[HSE06] Ba3PbO4 in Pmn2_1: calculated Eg = 3.27 eV
[r2SCAN] Ca2Ni4Ge3Sb in P-4m2: Ca 3d contribution to N(EF) in states per eV per Ca atom = 0.31, Ni 3d contribution to N(EF) in states per eV per Ni atom = 0.56, Ge 4s contribution to N(EF) in states per eV per Ge atom = 0.052, Ge 4p contribution to N(EF) in states per eV per Ge atom = 0.43, Sb 5s contribution to N(EF) in states per eV per Sb atom = 0.058, Sb 5p contribution to N(EF) in states per eV per Sb atom = 0.25
[r2SCAN] Zr3TaRu4 in R-3m: mean interband ε″ (800–2500 nm) = 31
[r2SCAN] Ta5Rh in C2/m: single-crystal elastic constant C44 = 92.2 GPa, single-crystal elastic constant C55 = 88.0 GPa, single-crystal elastic constant C66 = 85.2 GPa, single-crystal elastic constant C15 = -4.9 GPa, single-crystal elastic constant C25 = 1.4 GPa, single-crystal elastic constant C35 = 10.4 GPa